{"formula": "Pd₃GaSn", "sg": "P2₁/m", "case": "119Sn Mössbauer spectroscopy", "xc": "r2SCAN meta-GGA", "Sn IS vs. CaSnO₃ or SnO₂ [mm/s]": 1.81, "quadrupole splitting (QS) at the Sn site [mm/s]": 1.02, "EFG Vzz (Sn) [×10²¹ V/m²]": -12.3, "EFG asymmetry (Sn)": 0.10}
{"formula": "AlSnO(BO3)", "sg": "Pnma", "case": "119Sn Mössbauer spectrum", "xc": "r2SCAN meta-GGA", "Sn IS vs. CaSnO₃ or SnO₂ [mm/s]": 3.02, "quadrupole splitting (QS) at the Sn site [mm/s]": 1.76, "EFG Vzz (Sn) [×10²¹ V/m²]": -21.1, "EFG asymmetry (Sn)": 0.09}
{"formula": "Ag₂InSnS₄", "sg": "Pmn2₁", "case": "119Sn Mössbauer spectroscopy", "xc": "r2SCAN+rVV10", "Sn IS vs. CaSnO₃ or SnO₂ [mm/s]": 2.44, "quadrupole splitting (QS) at the Sn site [mm/s]": -0.19, "EFG Vzz (Sn) [×10²¹ V/m²]": 2.27, "EFG asymmetry (Sn)": 0.09}
{"formula": "MgGaSn₂", "sg": "Cmmm", "case": "119Sn Mössbauer spectroscopy", "xc": "r2SCAN meta-GGA", "Sn IS vs. CaSnO₃ or SnO₂ [mm/s]": 2.61, "quadrupole splitting (QS) at the Sn site [mm/s]": 0.91, "EFG Vzz (Sn) [×10²¹ V/m²]": -10.8, "EFG asymmetry (Sn)": 0.37}
{"formula": "PdPt₁₄Sn", "sg": "Amm2", "case": "119Sn Mössbauer spectroscopy", "xc": "r2SCAN meta-GGA", "Sn IS vs. CaSnO₃ or SnO₂ [mm/s]": 1.24, "quadrupole splitting (QS) at the Sn site [mm/s]": -0.03, "EFG Vzz (Sn) [×10²¹ V/m²]": 0.33, "EFG asymmetry (Sn)": 0.12}
{"formula": "CuSn", "sg": "Pnma", "case": "119Sn Mössbauer spectroscopy", "xc": "r2SCAN meta-GGA", "Sn IS vs. CaSnO₃ or SnO₂ [mm/s]": 2.30, "quadrupole splitting (QS) at the Sn site [mm/s]": 0.73, "EFG Vzz (Sn) [×10²¹ V/m²]": -8.82, "EFG asymmetry (Sn)": 0.12}
{"formula": "Pd4Zn2GaSn", "sg": "P4/mmm", "case": "119Sn Mössbauer spectrum", "xc": "r2SCAN meta-GGA", "Sn IS vs. CaSnO₃ or SnO₂ [mm/s]": 1.41, "quadrupole splitting (QS) at the Sn site [mm/s]": 0.33, "EFG Vzz (Sn) [×10²¹ V/m²]": -3.95, "EFG asymmetry (Sn)": 0.00}
{"formula": "In₄GaSn", "sg": "C2/m", "case": "119Sn Mössbauer spectroscopy", "xc": "r2SCAN meta-GGA", "Sn IS vs. CaSnO₃ or SnO₂ [mm/s]": 2.63, "quadrupole splitting (QS) at the Sn site [mm/s]": -0.07, "EFG Vzz (Sn) [×10²¹ V/m²]": 0.76, "EFG asymmetry (Sn)": 0.51}
{"formula": "antiperovskite Ca3SnO", "sg": "Pm-3m", "case": "119Sn Mössbauer spectrum", "xc": "r2SCAN meta-GGA", "Sn IS vs. CaSnO₃ or SnO₂ [mm/s]": 1.65, "quadrupole splitting (QS) at the Sn site [mm/s]": 0.00}
{"formula": "Pd₁₂Au₆Sn", "sg": "R3̄", "case": "119Sn Mössbauer spectroscopy", "xc": "r2SCAN meta-GGA", "Sn IS vs. CaSnO₃ or SnO₂ [mm/s]": 1.41, "quadrupole splitting (QS) at the Sn site [mm/s]": 0.03, "EFG Vzz (Sn) [×10²¹ V/m²]": -0.42, "EFG asymmetry (Sn)": 0.00}
{"formula": "Sc₂ZrSnN", "sg": "P4/mmm", "case": "119Sn Mössbauer spectroscopy", "xc": "r2SCAN meta-GGA", "Sn IS vs. CaSnO₃ or SnO₂ [mm/s]": 1.54, "quadrupole splitting (QS) at the Sn site [mm/s]": -0.15, "EFG Vzz (Sn) [×10²¹ V/m²]": 1.87, "EFG asymmetry (Sn)": 0.00}
{"formula": "Rh₂PtSn", "sg": "P4/mmm", "case": "119Sn Mössbauer spectroscopy", "xc": "r2SCAN meta-GGA", "Sn IS vs. CaSnO₃ or SnO₂ [mm/s]": 1.39, "quadrupole splitting (QS) at the Sn site [mm/s]": 0.22, "EFG Vzz (Sn) [×10²¹ V/m²]": -2.62, "EFG asymmetry (Sn)": 0.00}
{"formula": "USn₂Cl₈", "sg": "C2/m", "case": "119Sn Mössbauer spectroscopy", "xc": "r2SCAN+rVV10", "Sn IS vs. CaSnO₃ or SnO₂ [mm/s]": 4.00, "quadrupole splitting (QS) at the Sn site [mm/s]": 0.86, "EFG Vzz (Sn) [×10²¹ V/m²]": -10.3, "EFG asymmetry (Sn)": 0.18}
{"formula": "Ru₂HfSn", "sg": "P4/mmm", "case": "119Sn Mössbauer spectroscopy", "xc": "r2SCAN meta-GGA", "Sn IS vs. CaSnO₃ or SnO₂ [mm/s]": 1.16, "quadrupole splitting (QS) at the Sn site [mm/s]": -0.71, "EFG Vzz (Sn) [×10²¹ V/m²]": 8.53, "EFG asymmetry (Sn)": 0.00}
{"formula": "Cs₂HgSnCl₆", "sg": "Fm3̄m", "case": "119Sn Mössbauer spectroscopy", "xc": "r2SCAN+rVV10", "Sn IS vs. CaSnO₃ or SnO₂ [mm/s]": 4.05, "quadrupole splitting (QS) at the Sn site [mm/s]": 0.00}
{"formula": "Ba₃InSn₂O₉", "sg": "P3̄m1", "case": "119Sn Mössbauer spectroscopy", "xc": "r2SCAN meta-GGA", "Sn IS vs. CaSnO₃ or SnO₂ [mm/s]": 0.05, "quadrupole splitting (QS) at the Sn site [mm/s]": -0.03, "EFG Vzz (Sn) [×10²¹ V/m²]": 0.31, "EFG asymmetry (Sn)": 0.00}